Simulation summary

At the HSE06+D3 level, NaLiTe [Pnma] shows a unit cell volume of 264.1 Å³ and a number of atoms in the cell of 12.